First-principles data

When Mg1 N1 Zr2 (space group R-3m) is calculated with DFT-r2SCAN, the isochoric heat capacity (50 K) is 15.2 J/(mol K), the isochoric heat capacity (100 K) is 46.0 J/(mol K), the isochoric heat capacity (200 K) is 75.6 J/(mol K), the isochoric heat capacity (298 K) is 86.8 J/(mol K), the isochoric heat capacity (600 K) is 96.0 J/(mol K) and the isochoric heat capacity (1000 K) is 98.4 J/(mol K).
We ran DFT-r2SCAN on Al4 C1 N2 O1 (space group I-42m) and found that its isochoric heat capacity (50 K) is 4.0 J/(mol K), its isochoric heat capacity (100 K) is 26.4 J/(mol K), its isochoric heat capacity (200 K) is 84.0 J/(mol K), its isochoric heat capacity (298 K) is 124.8 J/(mol K), its isochoric heat capacity (600 K) is 174.4 J/(mol K) and its isochoric heat capacity (1000 K) is 189.6 J/(mol K).
When La4 N2 S1 Se2 (space group C2/m) is calculated with DFT-r2SCAN, the isochoric heat capacity (50 K) is 74.7 J/(mol K), the isochoric heat capacity (100 K) is 137.7 J/(mol K), the isochoric heat capacity (200 K) is 185.4 J/(mol K), the isochoric heat capacity (298 K) is 203.4 J/(mol K), the isochoric heat capacity (600 K) is 218.7 J/(mol K) and the isochoric heat capacity (1000 K) is 222.3 J/(mol K).
When orthorhombic CsCaI$_3$ (space group Pnma) is calculated with r2SCAN+rVV10, the isochoric heat capacity (50 K) is 84.5 J/(mol K), the isochoric heat capacity (100 K) is 109.0 J/(mol K), the isochoric heat capacity (200 K) is 120.0 J/(mol K), the isochoric heat capacity (298 K) is 122.5 J/(mol K), the isochoric heat capacity (600 K) is 124.0 J/(mol K) and the isochoric heat capacity (1000 K) is 124.5 J/(mol K).
We ran r2SCAN+rVV10 on Ba1 S4 Sm2 (space group Pnma) and found that its isochoric heat capacity (50 K) is 52.5 J/(mol K), its isochoric heat capacity (100 K) is 109.2 J/(mol K), its isochoric heat capacity (200 K) is 151.9 J/(mol K), its isochoric heat capacity (298 K) is 163.8 J/(mol K), its isochoric heat capacity (600 K) is 171.5 J/(mol K) and its isochoric heat capacity (1000 K) is 173.6 J/(mol K).
Experiment gives Ni4B3 (phase not stated) a heat capacity of 128.12 J/(mol K) (298 K). We ran DFT-r2SCAN on monoclinic Ni$_4$B$_3$ and found that its isochoric heat capacity (50 K) is 15.4 J/(mol K), its isochoric heat capacity (100 K) is 54.6 J/(mol K), its isochoric heat capacity (200 K) is 107.8 J/(mol K), its isochoric heat capacity (298 K) is 135.1 J/(mol K), its isochoric heat capacity (600 K) is 162.4 J/(mol K) and its isochoric heat capacity (1000 K) is 170.1 J/(mol K).
When PrNiIn (space group P-62m) is calculated with DFT-r2SCAN, the isochoric heat capacity (50 K) is 36.6 J/(mol K), the isochoric heat capacity (100 K) is 60.9 J/(mol K), the isochoric heat capacity (200 K) is 70.8 J/(mol K), the isochoric heat capacity (298 K) is 72.9 J/(mol K), the isochoric heat capacity (600 K) is 74.4 J/(mol K) and the isochoric heat capacity (1000 K) is 74.7 J/(mol K).
We ran DFT-r2SCAN on La2 O4 Pd1 (space group P4/ncc) and found that its isochoric heat capacity (50 K) is 32.9 J/(mol K), its isochoric heat capacity (100 K) is 71.4 J/(mol K), its isochoric heat capacity (200 K) is 123.2 J/(mol K), its isochoric heat capacity (298 K) is 146.3 J/(mol K), its isochoric heat capacity (600 K) is 166.6 J/(mol K) and its isochoric heat capacity (1000 K) is 171.5 J/(mol K).